Computed values

Crystal  Space group  Method  Calculated bandgap energy [eV]
Cd₂Hg₃SSe₄  No. 160  DFT-PBEsol  0.0